DFT results

Task: estimate the PBEsol result for NbV4Fe5 (P4/mmm).
Answer: polycrystalline shear wave velocity 3.188 km/s and Debye temperature derived from elastic moduli 468.2 K

Task: estimate the SevenNet-0 (machine-learned potential) result for Au2NiAg3In2 (C222).
Answer: polycrystalline shear wave velocity 0.929 km/s and Debye temperature derived from elastic moduli 120.2 K